Simulation summary

We ran PET-OMat-S+D3(BJ) (machine-learned potential) on tetragonal LiRbNa2Se2 [P4mm, no. 99] and found that its conventional cell volume is 160.5 Å³ and its number of atoms in the cell is 6.
We ran PBE on Mg8Sc2Fe [P4/mmm] and found that its unit cell volume (Z = 1) is 245.1 Å³.
We ran PBEsol on trigonal In3Ga2AlAsN5 [P3m1, no. 156] and found that its unit cell volume is 359.4 Å³, its number of atoms in the cell is 24 and its volume per atom is 14.98 Å³.
We ran optB88-vdW on cubic lithium (Li) [Im-3m, no. 229] and found that its volume of the unit cell (2 atoms) is 40.14 Å³.